Na2Mn3Ge5O14 (space group No. 2) / DFT (r2SCAN) (remark: another spin order may be lower) / magnetic moment: 4.99 μB per formula unit
spinel CuRh2S4 / vdW-DF3-opt2 / magnetic moment: 0.00 μB per formula unit
MnFeN2 (space group No. 123) / DFT (r2SCAN) (remark: the magnetic order is undecided) / magnetic moment: 0.02 μB per formula unit
MgTl (space group No. 166) / DFT (r2SCAN) / magnetic moment: 0.00 μB per formula unit
GdPd3As2 (space group No. 12) / DFT (r2SCAN) / magnetic moment: 0.00 μB per formula unit
Li2IrPd (space group No. 187) / DFT (r2SCAN) / magnetic moment: 0.00 μB per formula unit
HgCr5Se8 (space group No. 12) / DFT (r2SCAN) / magnetic moment: 14.0 μB per formula unit
KCo2Se2 (space group No. 139) / r2SCAN+rVV10 (remark: the magnetic order is undecided) / magnetic moment: 0.00 μB per formula unit
NaTi2(PO4)3 (space group R-3c) / DFT (r2SCAN) / magnetic moment: 0.00 μB per formula unit
ScSiI (space group No. 164) / r2SCAN+rVV10 / magnetic moment: 0.00 μB per formula unit
Cs2LiAmI6 (space group No. 225) / r2SCAN+rVV10 / magnetic moment: 6.0 μB per formula unit
TeO2 (tellurium dioxide) (space group No. 19) / r2SCAN+rVV10 / magnetic moment: 0.00 μB per formula unit
Cd2GeSe4 (space group No. 121) / r2SCAN+rVV10 / magnetic moment: 0.00 μB per formula unit
BaEuIr2Ge6 (space group No. 38) / hybrid DFT (HSE06) (remark: another spin order may be lower) / magnetic moment: 6.92 μB per formula unit
NiRh2Zn3 (space group No. 164) / r2SCAN+rVV10 / magnetic moment: 0.00 μB per formula unit
Co5Al4Si (space group No. 123) / DFT (LDA) / magnetic moment: 0.00 μB per formula unit
Nb3Ru4In (space group No. 166) / DFT (r2SCAN) / magnetic moment: 0.98 μB per formula unit
AlNbN2 (space group P63/mmc) / HSEsol / magnetic moment: 0.00 μB per formula unit
Lu7ThV5Re2OsB32 (space group Pm) / hybrid DFT (HSE06) (remark: the magnetic order is undecided) / magnetic moment: 0.06 μB per formula unit
TiReS2Te2 (space group P-6m2) / PBE+D3(BJ) (remark: another spin order may be lower) / magnetic moment: 0.57 μB per formula unit
SrPd9As2P3 (space group No. 194) / DFT (r2SCAN) / magnetic moment: 0.00 μB per formula unit
Sc4O4(OH)2Se (space group No. 166) / vdW-DF-cx / magnetic moment: 0.00 μB per formula unit
HgZn3P8 (space group No. 7) / DFT (r2SCAN) / magnetic moment: 0.00 μB per formula unit
tetragonal Mn3Ga / DFT (PBEsol) (remark: not the ground state) / magnetic moment: 4.65 μB per formula unit